Simulation summary

Q: What does r²SCAN give for AgSrAs (P6₃/mmc)?
A: The Sr root mean square displacement (1D RMSD) at 0 K is 0.045 Å, the Ag root mean square displacement (1D RMSD) at 0 K is 0.044 Å and the As root mean square displacement (1D RMSD) at 0 K is 0.045 Å.

Q: What does HSE give for Nb3Ru4Ag (I4/mmm)?
A: The lowest zone-center optical phonon frequency (negative if imaginary) is 108.3 1/cm.

Q: What does r²SCAN give for BaRh2P2 (C2/c)?
A: The single-crystal elastic constant C46 is 4.7 GPa.

As measured, SiC (α, P63mc) has a hole mass of 1 m_e (weighted average).
Q: What does a calculation of effective masses (r2SCAN on HSE06's structure, without spin-orbit coupling) give for 8H-SiC?
A: The splitting between the spin-up and spin-down conduction band minima is 0.00 eV, the vertical energy gap from the conduction band edge to the next band up is 0.21 eV, the minimum energy spacing between the highest and second-highest valence bands near the band edge is 0.00 eV, the lowest hole effective mass in any crystal direction is 1.20 m_0, the maximum eigenvalue of the hole effective-mass tensor is 1.23 m_0 and the energy separation between the VBM and the opposite-spin valence band edge is 0.00 eV.

Q: What does r2SCAN+rVV10 give for C₁₁H₁₁BrN₂O₂ (P2₁)?
A: The effective mass of electrons is 2.50 m_0.

Q: What does r²SCAN give for C in place of Si at the interface of NiSi(212) on Si(001) (0.56×10¹⁴ per cm²) (remark: another sort of site lies lower; the contact is strongly strained; an idealized interface; this method failed its lab check)?
A: The interfacial segregation energy (Si bulk reference) is -0.31 eV and the bulk-to-interface segregation energy ΔE_seg (NiSi bulk reference) is -2.32 eV.

Q: What does GGA-PBEsol give for Hf3Zr9Mo3C14F (Cm)?
A: The DOS within ~0.4 eV of E_F is 0.273 states/eV per atom.

Task: estimate the r²SCAN result for RhZnAc₂O₆ (P2₁/c).
Answer: energy separation to the next valence band of the same spin 0.00 eV

Q: What does r²SCAN give for PdCuSe₂ (P1̄)?
A: The interband part of Im ε(ω) at a photon energy of 3 eV is 7.5 and the interband part of Im ε(ω) at a photon energy of 5 eV is 6.7.

Task: estimate the r2SCAN+rVV10 result for Te₂O₃F₂ (P1̄) (evaluated at temperature T = 300 K).
Answer: κ_L along a 2.8 W m-1 K-1, b-axis lattice thermal conductivity 3.3 W m-1 K-1 and lattice thermal conductivity along [001] 2.8 W m-1 K-1

Task: estimate the DD-r2SCANH result for ordered AlSi₀.₂₅Ge₀.₇₅P (Cm) ((001)-plane biaxial strain: +1%).
Answer: calculated E_g (direct) 1.357 eV

Q: What does r2SCAN+rVV10 give for amorphous Ta–Ti–Si–O (21.7 at.% Ta, 5.1 at.% Ti, 3 at.% Si and 70.3 at.% O) (remark: a learned potential made the glass)?
A: The specific mass is 6.64 g/cm³.

Task: estimate the r²SCAN result for Al₄PtGe₅ (P1̄).
Answer: volumetric mass density 5.43 g/cm³, energy above the convex hull of competing phases 0 meV/atom, cohesive energy 4.25 eV/atom and electronic DOS g(E_F) 0.17 per eV per atom

Task: estimate the r²SCAN result for Au₆Ag₃Ti (P2₁/m).
Answer: heat of formation -0.16 eV/atom

Task: estimate the HSE06 with spin–orbit coupling result for hole-type charge carriers in Ca₂BaTe₃ (P3̄m1).
Answer: thermoelectric power at 600 K and a carrier density of 1e+18 cm⁻³ 533 uV/K, thermoelectric power at 600 K and a carrier density of 1e+19 cm⁻³ 339 uV/K and thermoelectric power at 600 K and a carrier density of 1e+20 cm⁻³ 163 uV/K

Q: What does r²SCAN give for InY₂Ge₂ (P4/mbm)?
A: The unscreened free-carrier plasma energy ħω_p is 3.63 eV, the minimum unscreened plasma energy over polarizations is 3.44 eV, the position of the lowest plasmon resonance is 14.53 eV, the plasmonic figure of merit −ε′/ε″ at 633 nm is 0.10, the solar-weighted absorptance of an optically thick sample is 44 % and the T_vis of a 10 nm film is 23 %.